r2SCAN with HSE06 band edges run on Sr2Hf3O8 [C2/m, #12], H(i), in the growth that favours it most finished: formation energy E_f of the defect with charge +1 for a Fermi level at the top of the valence band = -2.35 eV, formation energy E_f of the defect with charge -1 for a Fermi level at the top of the valence band = 6.07 eV
r2SCAN meta-GGA run on Ba2IrPdIn4 [Amm2, #38] finished: per-atom electron population of the occupied In(5s) states = 1.3, occupied In 5s band centre relative to EF = -5.56 eV, per-atom electron population of the occupied In(5p) states = 2.3, occupied In 5p band centre relative to EF = -2.60 eV